Computed values

r2SCAN predicts that AlZn2Fe6 (space group #12) has a mean Bader atomic volume of iron of 13.1 Å3, a mean Bader atomic volume of zinc of 12.5 Å3 and a mean Bader atomic volume of aluminum of 8.1 Å3.
r2SCAN gives AlLi5S4 (space group #11) a mean Bader atomic volume of lithium of 3.7 Å3, a mean Bader atomic volume of aluminum of 5.0 Å3 and a mean Bader atomic volume of sulfur of 35.8 Å3.
r2SCAN gives CaIr4B4 (space group P42/n) a mean Bader atomic volume of calcium of 12.7 Å3, a mean Bader atomic volume of iridium of 17.9 Å3 and a mean Bader atomic volume of boron of 7.5 Å3.
r²SCAN+rVV10 predicts that BiLiRb2Cl6 (space group #225) has a mean Bader atomic volume of rubidium of 29.8 Å3, a mean Bader atomic volume of lithium of 3.5 Å3, a mean Bader atomic volume of bismuth of 19.2 Å3 and a mean Bader atomic volume of chlorine of 32.9 Å3.
r²SCAN+rVV10 predicts that (H3O)C2O2Cl2F·5H2O (space group #2) has a mean Bader atomic volume of carbon of 4.6 Å3, a mean Bader atomic volume of hydrogen of 1.6 Å3, a mean Bader atomic volume of oxygen of 18.1 Å3, a mean Bader atomic volume of chlorine of 29.4 Å3 and a mean Bader atomic volume of fluorine of 13.1 Å3.
r²SCAN+rVV10 predicts that SnFrP (space group #186) has a mean Bader atomic volume of francium of 39.8 Å3, a mean Bader atomic volume of tin of 32.4 Å3 and a mean Bader atomic volume of phosphorus of 30.1 Å3.
r2SCAN predicts that FeMn5Ta6 (space group #71) has a mean Bader atomic volume of tantalum of 14.5 Å3, a mean Bader atomic volume of manganese of 13.7 Å3 and a mean Bader atomic volume of iron of 13.9 Å3.
r2SCAN predicts that SnPt2SrSb (space group #11) has a mean Bader atomic volume of strontium of 19.0 Å3, a mean Bader atomic volume of platinum of 26.1 Å3, a mean Bader atomic volume of tin of 21.4 Å3 and a mean Bader atomic volume of antimony of 23.0 Å3.
r2SCAN gives Zr3Ir2PdIn2Al (space group Amm2) a mean Bader atomic volume of zirconium of 14.0 Å3, a mean Bader atomic volume of iridium of 26.8 Å3, a mean Bader atomic volume of palladium of 23.3 Å3, a mean Bader atomic volume of indium of 19.8 Å3 and a mean Bader atomic volume of aluminum of 8.4 Å3.
r2SCAN predicts that HfY2As3 (space group #164) has a mean Bader atomic volume of yttrium of 15.3 Å3, a mean Bader atomic volume of hafnium of 14.8 Å3 and a mean Bader atomic volume of arsenic of 30.3 Å3.
r2SCAN predicts that CuNi2Y (space group #166) has a mean Bader atomic volume of yttrium of 15.8 Å3, a mean Bader atomic volume of nickel of 16.2 Å3 and a mean Bader atomic volume of copper of 15.6 Å3.
r2SCAN gives LaMg3 (space group P63/mmc) a mean Bader atomic volume of lanthanum of 31.4 Å3 and a mean Bader atomic volume of magnesium of 26.3 Å3.
r2SCAN predicts that InZn3Hf4 (space group #47) has a mean Bader atomic volume of hafnium of 17.2 Å3, a mean Bader atomic volume of zinc of 18.9 Å3 and a mean Bader atomic volume of indium of 23.7 Å3.
r²SCAN+U+rVV10 predicts that MnRb6I8 (space group #148) has a mean Bader atomic volume of rubidium of 29.6 Å3, a mean Bader atomic volume of manganese of 14.3 Å3 and a mean Bader atomic volume of iodine of 54.5 Å3.
r2SCAN gives Cd2OSe (space group I-42d) a mean Bader atomic volume of cadmium of 19.5 Å3, a mean Bader atomic volume of oxygen of 15.1 Å3 and a mean Bader atomic volume of selenium of 32.2 Å3.
r2SCAN predicts that ZnMgYLa (space group #99) has a mean Bader atomic volume of lanthanum of 28.9 Å3, a mean Bader atomic volume of yttrium of 20.7 Å3, a mean Bader atomic volume of magnesium of 28.7 Å3 and a mean Bader atomic volume of zinc of 29.7 Å3.